Calculated properties

Task: estimate the r²SCAN+U result for Fe$_{9}$Ge$_{3}$O$_{16}$ (Pm).
Answer: unit-cell volume 300.2 Å³, number of formula units Z 1 and volume per atom 10.72 Å³

Q: What does r²SCAN give for MgPb$_{4}$SSe$_{4}$ (I4/m)?
A: The unit cell volume (Z = 2) is 546.4 Å³ and the volume per atom is 27.32 Å³.

Task: estimate the r²SCAN+D3(BJ) result for BaAgI2Br (C2).
Answer: unit cell volume 764.9 Å³ and number of atoms in the cell 20

Task: estimate the PET-OMat-S+D3(BJ) (machine-learned potential) result for 3R-molybdenum(IV) sulfide (R3m).
Answer: conventional cell volume (hexagonal axes, Z = 3) 157.1 Å³

Task: estimate the r²SCAN result for La2Rh2AuSi3 (Amm2).
Answer: volume of the conventional unit cell (16 atoms) 311.8 Å³ and volume per atom 19.49 Å³

Q: What does r²SCAN+rVV10 give for Zn$_{2}$SeS (P$\bar{4}$m2)?
A: The unit cell volume is 83.44 Å³ and the number of formula units Z is 1.

Task: estimate the PBE+U result for WSO$_{6}$ (P4mm).
Answer: volume of the unit cell (Z = 1) 103.0 Å³

Q: What does PET-MAD-S 1.6 (machine-learned potential) give for beta-cristobalite silicon dioxide (I$\bar{4}$2d)?
A: The unit cell volume is 179.5 Å³ and the number of formula units Z is 4.

Q: What does MACE-MPA-0 (machine-learned potential) give for TiTa (P4/mmm)?
A: The conventional cell volume is 35.56 Å³, the number of atoms in the cell is 2 and the volume per atom is 17.78 Å³.

Q: What does GGA-PBEsol give for BeAlB (F$\bar{4}$3m)?
A: The unit cell volume is 120.7 Å³ and the number of atoms in the cell is 12.

Q: What does SevenNet-l3i5 (machine-learned potential) give for Mg$_{3}$Zn$_{3}$S$_{4}$Se$_{2}$ (Cm)?
A: The volume of the unit cell is 475.8 Å³, the number of atoms in the cell is 24 and the volume per atom is 19.82 Å³.

Q: What does rev-vdW-DF2 give for rock-salt tin(II) sulfide (Fm$\bar{3}$m)?
A: The unit cell volume is 204.0 Å³ and the number of formula units Z is 4.

Task: estimate the GGA-PBEsol result for NiS$_{3}$ (Pmmm).
Answer: conventional cell volume (Z = 1) 55.36 Å³

Q: What does r²SCAN+rVV10 give for Lu4O (Pm-3m)?
A: The unit cell volume is 109.3 Å³ and the number of atoms in the cell is 5.

Task: estimate the r²SCAN+rVV10 result for Ba$_{4}$InP$_{4}$ (P4$_{2}$/nmc).
Answer: cell volume (Z = 2) 590.4 Å³ and volume per atom 32.80 Å³

Q: What does SCAN+rVV10 give for Mg2MnI6 (P-31m)?
A: The unit cell volume (Z = 1) is 306.8 Å³.